{"formula": "(010) KTlCdSnTe4 surface", "sg": "I222", "case": "thickness t = 12.6 Å", "xc": "HSE", "surface electron affinity (EA) [eV]": 4.0}